First-principles data

| Formula | Symmetry | Functional | Result |
|---|---|---|---|
| B₂EuO₆Y | No. 148 | r2SCAN meta-GGA | saturation magnetic polarisation J_s 0.57 T |
| Eu₂I₆Sr | No. 162 | r²SCAN+rVV10 | saturation magnetic polarisation J_s 0.40 T |
| Ca₄GeIr | No. 15 | r2SCAN meta-GGA | saturation magnetic polarisation J_s 0.024 T; P(E_F) -14 % |
| FeGeMg₂Rh₄ | No. 123 | r2SCAN meta-GGA | saturation magnetic polarisation J_s 0.48 T; P(E_F) -21 % |
| KLiSe₃U | No. 63 | r²SCAN+rVV10 | saturation magnetic polarisation J_s 0.14 T; P(E_F) 100 % |
| Li₄O₆PbRh | No. 5 | r2SCAN meta-GGA | saturation magnetic polarisation J_s 0.096 T |
| N₃PuW | No. 161 | r2SCAN meta-GGA | saturation magnetic polarisation J_s 0.93 T |
| FeMnPt₂ | No. 123 | r2SCAN meta-GGA | saturation magnetic polarisation J_s 0.75 T; P(E_F) -60 % |
| As₂Au₂BaEu | No. 164 | r²SCAN+rVV10 | saturation magnetic polarisation J_s 0.54 T; P(E_F) 71 % |
| Ca₃O₂₅V₁₀ | No. 1 | r²SCAN+U | saturation magnetic polarisation J_s 0.15 T |
| CoMnTeO6 | P42nm | r²SCAN+U | saturation magnetic polarisation J_s 0.75 T |
| Bi₂O₂₄P₆V₃ | No. 1 | r²SCAN+U | saturation magnetic polarisation J_s 0.078 T |
| CsBe2TiF8 | P-1 | r²SCAN+U | saturation magnetic polarisation J_s 0.064 T |
| Fe₅IrNi₂ | No. 139 | r2SCAN meta-GGA | saturation magnetic polarisation J_s 2.07 T; P(E_F) -64 % |
| Ni12Pt3Zn | P4/mmm | r2SCAN meta-GGA | saturation magnetic polarisation J_s 0.60 T; P(E_F) -69 % |
| CoS₈Zr₄ | No. 12 | r2SCAN meta-GGA | saturation magnetic polarisation J_s 0.075 T; P(E_F) -11 % |